Simulation summary

Zr₇O₈N₄ in P1, point defect Mgᵢ by DFT-r2SCAN -> Mg binding energy (one added atom) -1.94 eV, intercalation voltage for one added Mg atom -0.97 V, partial atomic volume of a single added Mg atom 12.5 Å³, net cell magnetic moment change ΔM for one added Mg atom 0.00 Bohr magnetons